Q: What does PET-OMat-S (machine-learned potential) give for rhombohedral Bi1 I6 In1 Na2 (#146)?
A: The unit cell volume (hexagonal axes) is 1306 Å³ and the number of atoms in the cell is 30.

Task: estimate the SevenNet-l3i5 (machine-learned potential) result for orthorhombic O4 Zn2 Zr1 (#55).
Answer: volume of the conventional unit cell (14 atoms) 173.0 Å³

Task: estimate the DFT-PBEsol result for tetragonal F1 O2 Ta1 (#123).
Answer: cell volume V (Z = 1) 60.60 Å³ and volume per atom 15.15 Å³

Q: What does DFT (LDA) give for rhombohedral Pd2 Y3 (#148)?
A: The unit cell volume (hexagonal axes, Z = 9) is 1027 Å³.

Q: What does DFT (LDA) give for InAl5Sb2As4 (Pm)?
A: The unit cell volume (12 atoms) is 301.0 Å³.

Task: estimate the DFT-PBEsol result for AgAlSTe (I212121).
Answer: unit cell volume (16 atoms) 398.5 Å³ and volume per atom 24.91 Å³

Task: estimate the SevenNet-0 (machine-learned potential) result for BaMgBi2 (P4/nmm).
Answer: conventional cell volume (8 atoms) 285.6 Å³

Q: What does MACE-MPA-0 (machine-learned potential) give for orthorhombic ordered Zr0.5Ti0.5O2 (#26) (remark: doubtful: it relaxed to a cell whose proportions differ from the given one's by over 8%)?
A: The volume of the conventional unit cell (12 atoms) is 143.1 Å³ and the volume per atom is 11.93 Å³.

Task: estimate the MACE-MPA-0 (machine-learned potential) result for tetragonal C1 O1 Ta2 (#123).
Answer: cell volume V 44.69 Å³ and number of formula units Z 1

Task: estimate the r2SCAN+D3(BJ) result for W2VS5Te (Cm).
Answer: volume of the conventional unit cell (18 atoms) 347.3 Å³

Q: What does MACE-MPA-0 (machine-learned potential) give for Ba3Ag2Sn2 (C2/m)?
A: The unit-cell volume is 511.8 Å³ and the number of atoms in the cell is 14.

Q: What does DFT-r2SCAN give for tetragonal Co1 Nb1 Y1 (#129)?
A: The unit-cell volume is 1476 Å³ and the number of atoms in the cell is 78.

Task: estimate the PET-OMat-S (machine-learned potential) result for cubic Cd1 Li1 (#221).
Answer: cell volume (2 atoms) 36.73 Å³ and volume per atom 18.36 Å³

Q: What does GAM give for orthorhombic Mg4 Mo1 O10 Te1 (#38)?
A: The conventional cell volume (32 atoms) is 395.3 Å³.

Q: What does DFT-PBEsol give for orthorhombic Bi1 O6 Sr2 Ta1 (#25)?
A: The cell volume V (Z = 1) is 166.6 Å³ and the volume per atom is 16.66 Å³.

Q: What does vdW-DF3-opt2 give for AgGaC4N4 (P-43m)?
A: The unit cell volume is 232.6 Å³ and the number of atoms in the cell is 10.

Task: estimate the HISS result for pirquitasite (Ag2ZnSnS4) (#82).
Answer: cell volume V 367.6 Å³ and number of atoms in the cell 16

Q: What does DFT-r2SCAN give for Li4Ce3USe8 (R-3m)?
A: The cell volume V (hexagonal axes) is 1214 Å³ and the number of formula units Z is 3.

Task: estimate the DFT (LDA) result for VReS2Te2 (P-6m2).
Answer: volume of the conventional unit cell 112.8 Å³ and number of atoms in the cell 6

Q: What does DFT-r2SCAN give for Y3BiO6 (R-3)?
A: The conventional cell volume (hexagonal axes) is 933.0 Å³, the number of atoms in the cell is 60 and the volume per atom is 15.55 Å³.

Task: estimate the optB86b-vdW result for fcc Nb.
Answer: cell volume V 74.43 Å³, number of atoms in the cell 4 and volume per atom 18.61 Å³

Task: estimate the DFT-r2SCAN result for orthorhombic N1 Nb1 O2 Sr1 (#46).
Answer: unit-cell volume 268.9 Å³ and number of atoms in the cell 20

Task: estimate the DFT (LDA) result for rhombohedral Ni3Se2.
Answer: cell volume V (hexagonal axes, 15 atoms) 211.4 Å³

Task: estimate the r2SCAN+rVV10 result for tetragonal Cs1 Sb1 Sr1 (#129).
Answer: unit cell volume (6 atoms) 283.4 Å³ and volume per atom 47.24 Å³

Q: What does r2SCAN-L give for orthorhombic P1 S4 Tl3 (#62)?
A: The unit-cell volume is 895.4 Å³ and the number of formula units Z is 4.

Q: What does DFT-HSE06 give for orthorhombic Bi1 La4 O4 Sb1 (#65)?
A: The volume of the unit cell is 464.3 Å³ and the number of atoms in the cell is 20.

Q: What does DFT-HSE06 give for monoclinic Cd3 Pb1 S4 (#8)?
A: The unit cell volume is 423.7 Å³ and the number of atoms in the cell is 16.

Task: estimate the PET-OMat-S (machine-learned potential) result for tetragonal In1 Th2 (#140).
Answer: unit cell volume 369.5 Å³ and number of formula units Z 4

Q: What does DFT-r2SCAN give for orthorhombic Na3 Sb1 (#25)?
A: The unit cell volume (4 atoms) is 113.1 Å³.

Q: What does DFT-r2SCAN give for CaAg2Cd9 (I41/amd)?
A: The conventional cell volume (48 atoms) is 1053 Å³ and the volume per atom is 21.93 Å³.

Q: What does r2SCAN+U give for hexagonal Ni1 O6 Sr1 Te1 (#173)?
A: The conventional cell volume is 249.3 Å³, the number of atoms in the cell is 18 and the volume per atom is 13.85 Å³.

Q: What does r2SCAN+rVV10 give for cubic Ce3 Na1 Se4 (#221)?
A: The volume of the conventional unit cell (Z = 1) is 215.1 Å³.